formula  symmetry  case  theory  remark  result  measured
Y$_{4}$NiN$_{3}$  Cmcm, #63  spin-orbit: if heavy  r²SCAN  -  phonon-limited resistivity at 300 K along the best direction 18.30 μΩ cm; ratio of the highest to the lowest resistivity by direction 15.31; phonon-limited resistivity at 77 K by Ziman's formula in r2SCAN, with any correction for spin-orbit coupling 3.47 μΩ cm; rise of the phonon-limited resistivity with temperature at 300 K in r2SCAN, with any correction for spin-orbit coupling 0.403 % per K; Drude lifetime of the electrons at 300 K in r2SCAN, with any correction for spin-orbit coupling 19.4 fs; plasma energy in r2SCAN, with any correction for spin-orbit coupling 2.90 eV  -
beryllium telluride (BeTe)  F$\bar{4}$3m, #216  -  r²SCANh  -  volume 23 Å³ per atom  -
AgCoF$_{6}$  P$\bar{1}$, #2  -  r²SCAN+U+rVV10  -  mean spins with what they induce (Co) 4 μB  -
6H-SiC(000$\bar{1}$) covered by ScB$_{2}$  -  -  r²SCAN with HSE06 band edges  this method failed its lab check  electron barrier 0.77 eV; hole barrier 2.14 eV  -
Y$_{2}$Mg$_{2}$Cu$_{15}$  R$\bar{3}$m, #166  -  r²SCAN  -  nearest neighbours (Cu–Cu) 2.46 Å; nearest neighbours (Mg–Cu) 2.59 Å; nearest neighbours (Y–Cu) 2.98 Å  -
In$_{2}$AsP(110) covered by MoIr$_{3}$  -  -  r²SCAN with HSE06 band edges  this method failed its lab check  electron barrier -0.34 eV; hole barrier 1.09 eV  -
ordered K$_{0.5}$Na$_{0.5}$InAs  P2$_{1}$/m, #11  2 + 2 superlattice  r²SCAN  -  energy of formation -0.5 eV per atom  -
Cs$_{2}$KAt$_{3}$  P$\bar{3}$m1, #164  -  r²SCAN shifted to the HSE06 gap with spin–orbit coupling  -  refractive index at long wavelengths 1.82; electronic permittivity 3.31; refractive index at 589 nm 1.89; birefringence at long wavelengths 0.007; birefringence at 589 nm 0.008; Abbe number 14  -
Cr2S3  R-3c  -  r²SCAN  -  magnetisation 0.82 T  -
D0a Cu$_{3}$Al(100) on top of rhombohedral PdCoO$_{2}$(01$\bar{1}$2)  -  -  r²SCAN+rVV10  -  work of separation 2.24 J/m²; shortest distance across 1.89 Å; contact potential -0.10 eV  -
RhIr$_{5}$Al$_{6}$  Cmmm, #65  -  r²SCAN  metallic, and in good metals electrons carry most of the heat  bulk over shear modulus 2.03; longitudinal sound speed 5.66 km/s; transverse sound speed 3.09 km/s; mean sound speed 3.45 km/s; Debye temperature 432 K; minimum lattice thermal conductivity 1.2 W/(m K)  -
BiAlO3  Pmc21  -  r²SCAN  -  energy above hull 59 meV/atom; cohesive energy 5.14 eV/atom; density 8.06 g/cm³; formation energy with spin-orbit coupling -2.164 eV/atom  BiAlO3 (perovskite, R3c): density = 8.201 g/cm³ (from unit-cell volume)
Ca2YNbO6  P21/c  -  HSE  -  volume 13 Å³ per atom  -
Ti$_{4}$Zn  I4/mmm, #139  -  HSE  doubtful: it relaxed to a cell whose proportions differ from the given one's by over 8%  energy of formation -0.1 eV per atom  -
SbOF$_{3}$  P2$_{1}$2$_{1}$2$_{1}$, #19  at 600 K  r²SCAN  -  frequency below which heat is carried in 100 nm grains (50%) 46 cm-1; frequency below which heat is carried in 100 nm grains (90%) 459 cm-1  -
NiSi$_{3}$P$_{4}$  I$\bar{4}$2m, #121  at 600 K  r²SCAN  -  lattice thermal conductivity 20 W/(m K); isotopically pure lattice thermal conductivity 21 W/(m K); lattice thermal conductivity in 100 nm grains 10 W/(m K); lattice thermal diffusivity 9.0 mm²/s; isochoric heat capacity 2.26 MJ/(m³ K); heat capacity weighted anharmonic linewidth percent of frequency 0.98  -